Crystal & Symmetry & Theory & Magnetic ions' share of the states at the poorer edge of the gap by DMFT, taken as 0 if there is no gap or a wide band sets it [%] \\
\hline
Co3In2Ge2 & Immm & PBEsol+DMFT at 600 K with a fixed double counting & 0.00 \\